Calculated properties

Q: What does DFT-r2SCAN give for intermetallic Mg2Zn3Ga3 in Pmmm?
A: The Zn 3d PDOS at E_F (states/eV/Zn atom) is 0.010, the Ga 4s PDOS at E_F (states/eV/Ga atom) is 0.083 and the Ga 4p PDOS at E_F (states/eV/Ga atom) is 0.38.

Task: estimate the DFT-r2SCAN result for LaTiO2N in Ima2 (remark: without LO-TO splitting).
Answer: top zone-centre optical mode 842 cm⁻¹

Q: What does DFT-r2SCAN give for Pb2OClF in Cmme?
A: The m_h* (∥ a) is 1.6 m₀, the m_h* (∥ b) is 2.2 m₀ and the c-axis hole effective mass is 3.0 m₀.

Q: What does DFT-PBEsol give for Cd3PbS3Se in P4/mmm?
A: The ΔH_f is -0.47 eV atom⁻¹.

Q: What does DFT-PBEsol give for the strontium indium oxide Sr7In3O2 in Cmmm (+2% [100] uniaxial strain, lateral dimensions fixed)?
A: The DOS near E_F (about ±0.4 eV) is 0.488 states/eV per atom, the elastic strain energy is 1.974 meV atom⁻¹ and the uniaxial stress (+ tensile, − compressive) is 1.217 GPa.

Q: What does DFT-r2SCAN give for intermetallic PdPtCu6 in P4/mmm?
A: The V/N is 12.4 Å³/atom.

Q: What does r2SCAN shifted to the HSE06 gap give for Si in P21/m?
A: The theoretical E_onset − E_g is 0.62 eV, the direct absorption edge (α = 10 μm⁻¹) is 3.00 eV, the direct-transition absorption coefficient α(589 nm) is 1.4 per μm and the ideal solar cell efficiency η (thickness L = 0.5 μm, direct absorption) is 16.9 %.

Task: estimate the r2SCAN+U+rVV10 shifted to the HSE06 gap result for MnF2·2H2O in C2/m.
Answer: refractive index at 589 nm at 36° to the c axis 1.45, refractive index n along [010] at λ = 589 nm 1.50 and refractive index for 589 nm light polarised at an angle of 48° to the a-axis 1.51

Q: What does DFT-PBEsol give for Th2NAsO in P3m1 ((0001)-plane biaxial strain: +1.5%, cell clamped out of plane) (remark: doubtful)?
A: The static k value is 27.4.

Task: estimate the r2SCAN+rVV10 result for C13H13BrO3S in P-1.
Answer: electron effective mass m_n* (density of states) 5.8 m₀, electron effective density of states (Nc) at 300 K 3.5e+20 per cm³, energy separation to the next conduction band 0.01 eV, hole effective mass 7.0 m₀, DOS effective mass m*_DOS (holes) 6.8 m₀ and effective density of states for holes at T = 300 K 4.5e+20 per cm³

Task: estimate the DFT-r2SCAN result for intermetallic CaMg8Rh4 in I4/mmm.
Answer: Re ε_r at 633 nm wavelength -5.1 and ε_2 at 633 nm 13

Q: What does r2SCAN+U give for the manganese zirconium tantalum oxide MnZr2TaO8 in C2/m?
A: The B/G is 2.10, the longitudinal sound velocity v_L is 7.26 km s⁻¹, the S-wave velocity V_S is 3.91 km s⁻¹, the Debye-averaged speed of sound is 4.37 km s⁻¹, the Θ_D is 567 K and the κ_ph,min is 1.6 W/mK.

Task: estimate the r2SCAN+U result for Mg5O2(AsO4)2 in P-1.
Answer: shear modulus 43.7 GPa and E 108 GPa

Task: estimate the DFT-r2SCAN result for CuSeO4 in Pnma (at 300 kelvin).
Answer: frequency ω at which the normalized cumulative κ_L reaches 50% 60 cm⁻¹ and frequency ω at which the normalized cumulative κ_L reaches 90% 203 cm⁻¹

Task: estimate the HSE06+D3 result for the hafnium sulfide HfS3 in P21/m (temperature: 300).
Answer: c-axis κ_l at T = 300 K obtained by solving the BTE at the HSE06 level 2.34 W/mK

Q: What does r2SCAN+U+rVV10 give for the lithium thallium chromium bromide Li3Tl3CrBr8 in C2/m?
A: The magnetic moment on the chromium atom is 3.60 Bohr magnetons.

Task: estimate the DFT-r2SCAN result for the nickel copper silicide Ni4Cu2Si7 in C2/m.
Answer: V/N 13.0 Å³/atom

Q: What does DFT-r2SCAN give for intermetallic SrAu2Al3 in C2/m?
A: The elastic modulus c44 is 49.1 GPa, the elastic modulus c55 is 34.8 GPa, the elastic modulus c66 is 43.6 GPa, the elastic modulus c15 is -1.1 GPa, the elastic modulus c25 is 3.3 GPa and the elastic modulus c35 is -5.7 GPa.

Q: What does r2SCAN+U give for K3Ni2O4 in P21/m?
A: The ΔH_f is -1.33 eV atom⁻¹.

Q: What does HISS give for intermetallic Mo2Rh in Fd-3m?
A: The softest optical mode frequency at q = 0 (negative if unstable) is 61.50 cm⁻¹.

Task: estimate the DFT-r2SCAN result for alpha-NaOH in Cmcm.
Answer: magnetization M 0.00 μ_B/atom

Q: What does DFT-r2SCAN give for Co6AlGe in P4/mmm?
A: The bare intraband plasma frequency ħω_p is 5.96 eV, the unscreened plasma energy (minimum over polarisation directions) is 5.74 eV, the ħω of the lowest plasmon is 18.25 eV, the −Re(ε)/Im(ε) at a wavelength of 633 nm is 0.41, the opaque-surface solar absorptance α_sol is 38 % and the daylight transmittance of a 10 nm film is 27 %.

Q: What does BEEF-vdW give for the strontium molybdenum fluoride SrMoF6 in P312?
A: The softest optical mode frequency at q = 0 (negative if unstable) is 55.77 cm⁻¹.

Task: estimate the DFT-r2SCAN result for intermetallic YRhAl2 in Cmcm.
Answer: per-atom electron population of the occupied Y(4d) states 2.0, centre of gravity of the occupied Y 4d states with respect to the Fermi energy -2.44 eV, per-atom electron population of the occupied Rh(4d) states 8.5, centre of gravity of the occupied Rh 4d states with respect to the Fermi energy -2.85 eV, per-atom electron population of the occupied Al(3p) states 2.2 and centre of gravity of the occupied Al 3p states with respect to the Fermi energy -2.87 eV

Task: estimate the r2SCAN with spin–orbit coupling result for C11H7ClO3 in P-1.
Answer: valence-band spin splitting Δ_v 0.00 meV, spin-splitting coefficient α_VB 0.00 eV Å, conduction band spin-splitting energy 0.00 meV and k-linear conduction-band spin-splitting coefficient 0.00 eV Å

Task: estimate the DFT-r2SCAN result for the calcium iridium aluminum silicide Ca3IrAl3Si2 in P-62m.
Answer: ρλ figure of merit along the worst transport axis 23.3 ×10⁻¹⁶ Ω m²

Q: What does r2SCAN+rVV10 give for the cesium lanthanum hafnium selenide Cs2La2HfSe6 in C2/m?
A: The ΔH_f is -1.92 eV atom⁻¹.

Q: What does DFT-r2SCAN give for Ag2SF in Imma?
A: The minimum silver–fluorine bond distance d_min is 2.28 Å and the minimum silver–sulfur bond distance d_min is 2.51 Å.

Q: What does DFT-r2SCAN give for La2Pt4Al3Si in P-4m2?
A: The theoretical density is 10.11 g/cm³, the ⟨d_NN⟩ is 2.674 Å, the lattice constant a is 4.337 Å, the c lattice constant is 10.20 Å and the mean first-shell distance ⟨R⟩ for the Pt site is 2.520 Å.

Task: estimate the DFT-HSE06 result for Pb2Sb2Te5 in P-3m1.
Answer: theoretical smallest direct gap 0.69 eV and theoretical E_g (with SOC) 0.13 eV

Task: estimate the DFT-r2SCAN result for the yttrium scandium aluminum oxide Y2ScAlO6 in P21/c.
Answer: static k value 19.5

Q: What does MACE-MPA-0 (machine-learned potential) give for NiAs-type ScTe in P63/mmc (-1% biaxial strain in the (11-20) plane) (remark: without LO-TO splitting)?
A: The top zone-centre optical mode is 191 cm⁻¹.